Simulation summary

Formula	Space group	Functional	Remark	Result
YCu2GeAs	#107	hybrid DFT (HSE06)	-	volume of the conventional unit cell (Z = 2) 171.8 Å³
VFe6Ir	P4/mmm	DFT (PBEsol)	doubtful	volume of the conventional unit cell (Z = 1) 93.24 Å³
Ag7BiSe6 (silver bismuth selenide)	#146	DFT (r2SCAN)	-	volume of the conventional unit cell (hexagonal axes) 997.5 Å³; number of formula units Z 3
K4ThO4 (potassium thorium oxide)	#12	DFT (PBEsol)	-	volume of the conventional unit cell 371.1 Å³; number of formula units Z 2
MgCuAs (magnesium copper arsenide)	#62	DFT (r2SCAN)	-	volume of the conventional unit cell (12 atoms) 194.5 Å³
Ca2Pd3Ge	R-3m	DFT (PBE)	-	volume of the conventional unit cell (hexagonal axes) 345.2 Å³; number of formula units Z 3; volume per atom 19.18 Å³
Bi2O3 (bismuth oxide)	#146	DFT (r2SCAN)	-	volume of the conventional unit cell (hexagonal axes, 45 atoms) 861.3 Å³; volume per atom 19.14 Å³
Cs2Ca2AsSb	P4mm	DFT (PBEsol)	-	volume of the conventional unit cell 232.1 Å³; number of formula units Z 1
Ta3Ti2CN4	#156	SevenNet-l3i5 (machine-learned potential)	-	volume of the conventional unit cell 106.8 Å³; number of atoms in the cell 10; volume per atom 10.68 Å³
HoN	Fm-3m	BLYP	-	volume of the conventional unit cell 119.7 Å³; number of formula units Z 4
B2PAs	#122	r2SCAN+D3(BJ)	-	volume of the conventional unit cell (16 atoms) 199.5 Å³; volume per atom 12.47 Å³
Cu2SnSe2S	#36	hybrid DFT (HSE06)	-	volume of the conventional unit cell (Z = 4) 540.0 Å³
Sc2TiAs3 (scandium titanium arsenide)	#139	DFT (r2SCAN)	-	volume of the conventional unit cell (12 atoms) 231.8 Å³; volume per atom 19.32 Å³
Ag3VTe4	Pmn21	r2SCAN+rVV10	-	volume of the conventional unit cell (Z = 2) 481.4 Å³
Ru11TcO48 (ruthenium technetium oxide)	#1	r2SCAN+rVV10	-	volume of the conventional unit cell 862.8 Å³; number of formula units Z 1; volume per atom 14.38 Å³
ordered Mg0.2Cd0.4Zn0.4S	#8	PET-MAD-S 1.6 (machine-learned potential)	-	volume of the conventional unit cell 446.5 Å³; number of atoms in the cell 20
CuTa2O6	P-1	r2SCAN+D3(BJ)-ATM	not the ground state	volume of the conventional unit cell (Z = 1) 110.7 Å³; volume per atom 12.30 Å³
Cs2S (cesium sulfide)	#61	DFT (r2SCAN)	-	volume of the conventional unit cell 1009 Å³; number of atoms in the cell 24
Mn3Ir2Sb3 (manganese iridium antimonide)	#44	DFT (r2SCAN)	-	volume of the conventional unit cell (16 atoms) 325.8 Å³; volume per atom 20.36 Å³
SrGe2Br6	C2/m	SCAN+rVV10	-	volume of the conventional unit cell 569.8 Å³; number of formula units Z 2
orthorhombic Sb2Se3	-	r2SCAN+rVV10	-	volume of the conventional unit cell 556.2 Å³; number of atoms in the cell 20
Cu2NiPd4 intermetallic	#12	MACE-MPA-0 (machine-learned potential)	-	volume of the conventional unit cell 195.1 Å³; number of formula units Z 2
LiNbO3 (lithium niobium oxide)	#12	CHGNet 0.3.0+D3(BJ) (machine-learned potential)	-	volume of the conventional unit cell 238.7 Å³; number of atoms in the cell 20; volume per atom 11.93 Å³
rock-salt GaP	Fm-3m	GFN1-xTB (tight binding)	-	volume of the conventional unit cell (8 atoms) 148.9 Å³; volume per atom 18.62 Å³
Dy3Co9Al3Si2 (dysprosium cobalt aluminum silicide)	#189	DFT (PBE)	-	volume of the conventional unit cell (Z = 1) 237.7 Å³
NdAlGe	I41md	LAK	-	volume of the conventional unit cell (12 atoms) 281.6 Å³; volume per atom 23.47 Å³
ZnTe (zinc telluride)	#21	PBEsol+D3	-	volume of the conventional unit cell (Z = 6) 299.8 Å³
In3Pb2Se2 (indium lead selenide)	#166	DFT (PBE)	-	volume of the conventional unit cell (hexagonal axes, 21 atoms) 611.0 Å³; volume per atom 29.10 Å³
HgHf2Ti intermetallic	#123	DFT (PBEsol)	-	volume of the conventional unit cell 78.74 Å³; number of atoms in the cell 4
perovskite KCuF3	I4/mcm	vdW-DF-cx	-	volume of the conventional unit cell (20 atoms) 260.0 Å³; volume per atom 13.00 Å³
Ca7Si3N2	#10	DFT (r2SCAN)	-	volume of the conventional unit cell 265.1 Å³; number of formula units Z 1
BaPtPb3 intermetallic	#107	DFT (r2SCAN)	-	volume of the conventional unit cell (10 atoms) 300.5 Å³